Computed values

Tl3Ac2ScSe6 (C2/m) / r2SCAN+rVV10 / cell volume per atom: 31.0 Å^3/atom
BaAg2SiTe3S (Cm) / HSE06 + SOC / Seebeck coefficient along the maximum-conductivity direction at zero doping and T = 900 K: 7 μV K⁻¹ / thermopower S at 600 K (undoped, direction of second-highest electrical conductivity): -51 μV K⁻¹ / thermopower S at 900 K (undoped, direction of second-highest electrical conductivity): -46 μV K⁻¹ / intrinsic Seebeck coefficient along the least conductive principal axis at 900 K: -74 μV K⁻¹